* MgHgCd2Se4 in I-42m, holes: HSE06 + SOC Seebeck coefficient (1e+18 cm⁻³ doping, 600 K) 622 uV/K, Seebeck coefficient (1e+19 cm⁻³ doping, 600 K) 425 uV/K, Seebeck coefficient (1e+20 cm⁻³ doping, 600 K) 236 uV/K, Seebeck coefficient (1e+21 cm⁻³ doping, 600 K) 96 uV/K
* BaP₂O₆ in P2₁/c, #14: r2SCAN hole effective mass at 2° from the c axis 7.0 m_0, hole effective mass along the b axis 14 m_0, effective mass of holes at 2° to the bc-plane normal 38 m_0
* ordered Sn₀.₉Si₀.₁ in R3m, #160: PET-MAD-S 1.6 (machine-learned potential) (remark: without LO-TO splitting) maximum zone-center phonon frequency (no LO-TO splitting) 312 cm^-1
* Mo4AlGeC2 in P-6m2: r2SCAN density of states within about 0.2 eV of the Fermi energy 0.540 states/eV per atom, VRH shear modulus G 104.9 GPa, VRH Young's modulus 269.7 GPa, c11 321.7 GPa, c12 110.3 GPa, c13 171.6 GPa
* Zn2Ga3Al in Cmmm: r2SCAN unscreened Drude ħω_p 11.37 eV, unscreened plasma energy (minimum over polarisation directions) 11.23 eV, lowest plasmon energy 13.68 eV, −ε1/ε2 at 633 nm 1.7, total solar absorptance of an opaque surface 11 %, visible light transmittance of a 10 nm film 10 %
* 2H-MoS₂ in P6₃/mmc, #194, interstitial Mo (Moᵢ): r2SCAN+rVV10 with HSE06 band edges (remark: further charges may be stable) (3+/2+) CTL above the VBM 0.27 eV, (3+/2+) CTL below the CBM 1.20 eV, (2+/+) CTL above the VBM 0.65 eV, (2+/+) CTL below the CBM 0.82 eV, (+/−) CTL above the VBM 1.10 eV, (+/−) CTL below the CBM 0.37 eV
* LaMnCo₂ in R-3m, #166: r2SCAN n(Co 3d) per atom summed over filled states 7.8, occupied Co 3d band center relative to the Fermi level -2.31 eV
* TiV₂S₇ in P2₁/m, #11: r2SCAN+rVV10 (remark: the magnetic order is undecided) largest atomic magnetic moment 1.17 μ_B, spontaneous magnetization 0.13 T, abs(P(EF)) 96 %, energy advantage of parallel spin alignment over the best alternative arrangement 1 meV per magnetic atom
* Sr₃Ga₂P₄ in C2/c, #15, at 300 K: r2SCAN phonon frequency at 50% of cumulative κ_lat (grain size 100 nm) 52 cm^-1, phonon frequency at 90% of cumulative κ_lat (grain size 100 nm) 137 cm^-1
* SrCu2SnSb2 in P-3m1, neutral Sn-on-Sr antisite, 24-atom cell, from the pure elements: PBEsol E_form 2.57 eV
* VS in P63/mmc, (10-12) surface: r2SCAN surface energy γ 1.22 J/m^2
* ordered Sb₂Se₀.₇₅S₂.₂₅ in P-1, #2, S monovacancy (VS), site 2i at 0.48 0.81 0.21: r2SCAN+rVV10 with HSE06 band edges (remark: further charges may be stable) ZPL for capture of a valence-band hole (initial charge state 0) 0.86 eV, reorganization energy for hole capture by the q = 0 defect 0.64 eV, mean energy of the phonons coupled to hole capture by a centre of charge 0 8 meV, HR factor S, lower limit (h⁺ capture, charge state 0) 83.5, ΔEb (classical, nonradiative hole capture, q = 0) 0.02 eV